Simulation summary

orthorhombic K3SbS4 was studied in HSE06+D3 (remark: the highest of several in any direction), where its longitudinal optical phonon frequency at the Γ point equals 405 1/cm.